Calculated properties

Cu$_{5}$(SeO$_{3}$)$_{4}$Cl$_{2}$ in P2$_{1}$/c | r2SCAN+U | Neel temperature: 43 K | mean field temperature: 84 K | Curie Weiss temperature: -44 K | magnon bandwidth: 59 meV | fastest magnon speed: 11 km/s | slowest magnon speed: 3.8 km/s
SrNiSn$_{2}$ in Cmcm | r2SCAN | density: 6.54 g/cm³ | energy above competing phases: -8 meV/atom | cohesive energy: 3.76 eV/atom | states at Fermi level: 0.49 per eV per atom
ordered Hg$_{0.25}$Zn$_{0.75}$Te in Pmn2$_{1}$ | r2SCAN+rVV10 | elastic constant (C44): 17.5 GPa | elastic constant (C55): 17.4 GPa | elastic constant (C66): 20.3 GPa
Gd$_{2}$Co$_{3}$Si$_{5}$ in Ibam | r2SCAN | field gradient Vzz (Gd): 3.51 ×10²¹ V/m² | field gradient's asymmetry (Gd): 0.12 | quadrupole coupling size (Gd): 108 MHz | highest NQR line (Gd): 54.0 MHz
AuCl$_{5}$ in Cmcm | r2SCAN+rVV10 | formation energy: -0.31 eV per atom
PbInMoF$_{6}$ in P$\bar{3}$1c | r2SCAN+U shifted to the HSE06 gap | refractive index at long wavelengths: 1.81 | electronic permittivity: 3.27 | refractive index at 589 nm: 1.88 | birefringence at long wavelengths: 0.026 | birefringence at 589 nm: 0.014 | Abbe number: 13
Ti8C3P2N3 in P-3m1 | r2SCAN | permittivity at 633 nm (ε1): -5.9 | permittivity at 633 nm (ε2): 15
CoZn$_{2}$Si in P6$_{3}$/mmc | r2SCAN | colour CIELAB (L*): 73 | colour CIELAB (a*): -2 | colour CIELAB (b*): -1 | colour CIELAB (C*): 2
anatase hafnium(IV) oxide | LAK | computed band gap: 5.22 eV; vs measured: HfO2 (phase not stated): band gap 5.65 eV (300 K)
ordered Hf$_{0.8}$Zr$_{0.2}$Co in P4/mmm | PBEsol | largest spin moment on one atom: 0.742 μB
Pb$_{3}$Se$_{2}$S in Pnma | r2SCAN+rVV10 | formation energy: -0.67 eV per atom
Ca2LaFeO6 in R-3, neutral Ca vacancy, 40-atom cell | HSE06 (remark: not the ground state) | computed widest gap near the Fermi level: 1.000 eV | computed gap between filled and empty levels: 0.601 eV | net spin moment of the cell: 14 μB | largest spin moment on one atom: 2.892 μB
K6GeBr8 in R-3 | r2SCAN+rVV10 shifted to the HSE06 gap | refractive index at long wavelengths: 1.79 | electronic permittivity: 3.19 | refractive index at 589 nm: 1.84 | birefringence at long wavelengths: 0.002 | birefringence at 589 nm: 0.003 | Abbe number: 21
In$_{4}$NSb$_{3}$ in P3m1 | SG4 | computed band gap: 0.00 eV
PtPdSn$_{4}$ in P4/mmm | r2SCAN | density of states within about 0.4 eV of the Fermi level: 0.352 states/eV per atom
SrIn(PO$_{4}$)$_{2}$ in C2/m | r2SCAN | log moment slope with log volume: 0.12 | hydrostatic bulk modulus: 53.2 GPa